{"formula": "monoclinic CsBePuSe3", "sg": "P21/m, monoclinic", "xc": "r²SCAN+rVV10", "net spin moment [μB per atom]": 0.83}
{"formula": "KCaSCl", "sg": "Pnma", "xc": "r2SCAN", "net spin moment [μB per atom]": 0.00}
{"formula": "hexagonal Ti10Sn3Bi3", "sg": "P-62m, hexagonal", "xc": "r2SCAN", "net spin moment [μB per atom]": 0.17}
{"formula": "monoclinic Al32AsP31", "sg": "Pm, monoclinic", "xc": "r2SCAN", "net spin moment [μB per atom]": 0.00}
{"formula": "monoclinic C11H16Cl3N3OV", "sg": "P21, monoclinic", "xc": "r²SCAN+rVV10", "net spin moment [μB per atom]": 0.03}
{"formula": "GdGaO2", "sg": "Pmmn", "xc": "r2SCAN", "net spin moment [μB per atom]": 0.00}
{"formula": "rhombohedral CoHPO4·H2O", "sg": "R-3, rhombohedral", "xc": "r²SCAN+U", "net spin moment [μB per atom]": 0.10}
{"formula": "triclinic MgCr3(SO4)6", "sg": "P1, triclinic", "xc": "r²SCAN+U", "net spin moment [μB per atom]": 0.24}
{"formula": "tetragonal Cs2TcOF5", "sg": "I4mm, tetragonal", "xc": "r2SCAN", "net spin moment [μB per atom]": 0.22}
{"formula": "EuTeO4", "sg": "P2", "xc": "r2SCAN", "net spin moment [μB per atom]": 1.00}
{"formula": "Li4TiIrO6", "sg": "C2", "xc": "r2SCAN", "net spin moment [μB per atom]": 0.08}
{"formula": "tetragonal Dy2Cu2Sn", "sg": "P4/mbm, tetragonal", "xc": "r2SCAN", "remark": "4f moments left out", "net spin moment [μB per atom]": 0.00}
{"formula": "Hf2BiN", "sg": "P63/mmc", "xc": "r2SCAN", "net spin moment [μB per atom]": 0.00}
{"formula": "tetragonal NaTbO2", "sg": "I41/amd, tetragonal", "case": "(001)-plane biaxial strain: +0.5%", "xc": "LDA (VWN)", "net spin moment [μB per atom]": 1.50}
{"formula": "tetragonal SrCo2P2N", "sg": "I4/mmm, tetragonal", "xc": "r2SCAN", "net spin moment [μB per atom]": 0.09}
{"formula": "tetragonal Fe6GaCd", "sg": "P4/mmm, tetragonal", "xc": "r²SCAN+SOC", "net spin moment [μB per atom]": 1.93}